Simulation summary

TiNiP (P2$_1$/m) | DFT-r2SCAN | intensity reflection coefficient at 450 nm 49 % | intensity reflection coefficient at 550 nm 51 % | intensity reflection coefficient at 633 nm 52 % | intensity reflection coefficient at 650 nm 51 %
Pb$_2$HfSnO$_6$ (R3) | DFT-PBEsol | θ$_D$ from elastic constants 215.8 K
hexagonal MoS$_2$(0001)/β-Mg$_2$V$_2$O$_7$(001) stack | r²SCAN+rVV10 | work of separation W$_{sep}$ 0.280 J/m^2 | d$_{min}$ (film–substrate) 2.86 Å | interfacial dipole shift -0.0252 eV
Zr2(PO4)3 (Pbcn) | DFT-r2SCAN | Zr 4d contribution to N(E$_F$) in states per eV per Zr atom 0.017 | P 3p contribution to N(E$_F$) in states per eV per P atom 0.003 | O 2p contribution to N(E$_F$) in states per eV per O atom 0.61